compound	symmetry	theory	result
ferruccite (NaBF4)	Cmcm	r²SCAN+rVV10	unit cell volume 270.5 Å³; number of atoms in the cell 24; volume per atom 11.27 Å³
Sr2CoGaO5	Pnma	r²SCAN+U	unit cell volume (Z = 4) 483.1 Å³
Cs<sub>4</sub>NaBiSe	R3m	HSE06 hybrid DFT	unit cell volume (hexagonal axes) 1018 Å³; number of formula units Z 3
wurtzite cadmium(II) telluride	P6<sub>3</sub>mc	r²SCAN+rVV10	unit cell volume (Z = 2) 138.6 Å³; volume per atom 34.66 Å³